Q: What does LDA give for Ag3Ti [Fm-3m]?
A: The R at 589 nm is 45.42 %, the optical constant n at 589 nm is 2.956, the absorption index k at 589 nm is 2.452, the optical constant n at 193 nm is 1.252 and the absorption index k at 193 nm is 1.959.

Q: What does r²SCAN give for Pt3Ni3PdSi2 [I-4m2] (at 6 GPa)?
A: The R at 589 nm is 63.06 %, the optical constant n at 589 nm is 2.625, the absorption index k at 589 nm is 3.910, the optical constant n at 193 nm is 1.280 and the absorption index k at 193 nm is 1.695.

Q: What does mBEEF give for S4Se4Sn3W [R3m]?
A: The R at 589 nm is 32.86 %, the optical constant n at 589 nm is 2.393, the absorption index k at 589 nm is 1.657, the optical constant n at 193 nm is 2.252 and the absorption index k at 193 nm is 2.369.

Task: estimate the MS1 result for V2ReAl [P42/mmc].
Answer: R at 589 nm 58.30 %, optical constant n at 589 nm 4.275, absorption index k at 589 nm 3.631, optical constant n at 193 nm 1.192 and absorption index k at 193 nm 2.134